Computed values

Hf5Al3C [P6_3/mcm] / r2SCAN / CIELAB lightness L* 76 / a* coordinate in CIELAB color space 3 / CIELAB b* (+ yellow, − blue) 0.00 / CIE 1976 a,b chroma 3
La2MgAg4Zn3 [P-4m2] / r2SCAN / rigidity modulus 15.8 GPa / elastic modulus (E) 44.1 GPa / Poisson coefficient 0.39 / crystal density 7.15 g/cm³ / K 68.3 GPa / Ranganathan–Ostoja-Starzewski anisotropy index 1.1
Rb3FeBr5 [Ibam] / r2SCAN+U+rVV10 / electric field gradient Vzz at Fe 20.0 ×10²¹ V/m² / ηQ(Fe) 0.09
SiTe [Cmc2_1] / r2SCAN+rVV10 / r2SCAN-BTE κl ∥ a at room temperature 13.24 W m⁻¹ K⁻¹ / r2SCAN lattice thermal conductivity κL in the b direction at room temperature from the phonon Boltzmann equation 1.58 W m⁻¹ K⁻¹ / c-axis phonon thermal conductivity κph at room temperature (Boltzmann transport equation, r²SCAN meta-GGA) 13.88 W m⁻¹ K⁻¹ / phonon MFP at 50% of cumulative κL at room temperature from the Boltzmann transport equation with r2SCAN 27.9 nm / directionally averaged lattice thermal conductivity κl at room temperature for a monoisotopic composition (Peierls–Boltzmann equation, r2SCAN) 10.07 W m⁻¹ K⁻¹ / Γ_4ph/Γ_total of heat-carrying phonons at room temperature (r2SCAN, BTE) 10.0 %
junction between Cd0.625Zn0.375Se and Hg0.125Zn0.5625Cd0.3125Se0.875Te0.125, strained to InP (001) / HSE06 + spin-orbit coupling / conduction band offset of Hg0.125Zn0.5625Cd0.3125Se0.875Te0.125 with respect to Cd0.625Zn0.375Se -0.0132 eV / valence band offset of Cd0.625Zn0.375Se with respect to Hg0.125Zn0.5625Cd0.3125Se0.875Te0.125 -0.250 eV / computed band gap Eg of Cd0.625Zn0.375Se 1.62 eV / computed band gap Eg of Hg0.125Zn0.5625Cd0.3125Se0.875Te0.125 1.36 eV
RbCuInBr6 [P1] / r2SCAN+U+rVV10 / E_hull 49 meV atom⁻¹ / crystal density 4.26 g/cm³
La3BSe6 [Cmc2_1] / r2SCAN+rVV10 / E_hull 118 meV atom⁻¹ / cohesive energy Ec 5.25 eV per atom / crystal density 5.40 g/cm³
Ba2SrIr [Immm] / r2SCAN+rVV10 / ΔEf -0.17 eV per atom
PtSn2Te [P-3m1] / r2SCAN+rVV10 / mean atomic volume 25.9 Å³/atom
Sr2GdO4 [Pbam] / r2SCAN / Sr-projected mean phonon frequency 143 1/cm / Gd-projected mean phonon frequency 135 1/cm / O-projected mean phonon frequency 320 1/cm
Sc3BPb [R-3m], Mg_Pb, 1/7 substitution / HSE06 (remark: doubtful: the moment doesn't fit the electron count, so bands are partly filled on this k-mesh) / computed energy separation between the highest filled and lowest empty states 0.000 eV / net spin magnetization integrated over the cell 1 Bohr magnetons / largest atomic spin magnetic moment 0.032 Bohr magnetons
Y3Cu2Ga7 [Cmmm] / r2SCAN / electric field gradient Vzz at Cu -1.29 ×10²¹ V/m² / ηQ(Cu) 0.55 / Cu quadrupolar coupling constant CQ (absolute value) 6.87 MHz / maximum copper nuclear quadrupole resonance (NQR) frequency 3.60 MHz
Ca24Mg7ZnO32 [Fmmm] / r2SCAN0 / computed band gap 6.76 eV
CaPd(CO3)2 [R-3], for T = 600 K / r2SCAN / upper cut-off frequency enclosing 50% of the integrated spectral thermal conductivity κ(ω) for 100 nm grains 71 1/cm / upper cut-off frequency enclosing 90% of the integrated spectral thermal conductivity κ(ω) for 100 nm grains 188 1/cm
RbKC2 [Cc] / r2SCAN (remark: doubtful) / orientationally averaged effective hole mass (harmonic average) 5.230 m0
Al12W68Y20 glass / r2SCAN (remark: a learned potential made the glass; the alloy has partly unmixed) / volumetric mass density 12.6 g/cm³
K6PbI8 [Fm-3m] / r2SCAN+rVV10 / average electron effective mass 0.72 m0
Cu2MgAlSe4 [I-42m] / HSE06 / computed band gap 0.00 eV
ordered CuS0.5Te0.5 [P-4m2], biaxially strained by +1.6% in the (100) plane / r2SCAN / mean atomic volume 20.9 Å³/atom
HfTa(PO4)3 [R3c] / r2SCAN (remark: signs depend on the cell's orientation) / electronic EO coefficient r33^el 0.64 pm/V / electronic EO coefficient r22^el -0.34 pm/V / electronic EO coefficient r13^el -0.20 pm/V / electronic EO coefficient r51^el -0.21 pm/V
Mn2VS4(001) slab [C2/m], thickness t = 10.4 Å / PBEsol+DMFT / computed band gap 0.00 eV
amorphous Ti60Zr40 oxide / r2SCAN+rVV10 (remark: a learned potential made the glass) / volumetric mass density 4.64 g/cm³
Mg-terminated aluminium diboride-structured MgB2(0001) with a Ta(110) overlayer / r2SCAN+rVV10 (remark: this method failed its lab check) / ideal work of separation 3.25 J/m^2 / min(W_sep, 2γ_metal) 3.25 J/m^2 / equilibrium wetting angle θeq 82 deg
Ba2Mg2GeSi [P4mm] / r2SCAN / CIELAB lightness L* 76 / a* coordinate in CIELAB color space -2 / CIELAB b* (+ yellow, − blue) 3 / CIE 1976 a,b chroma 3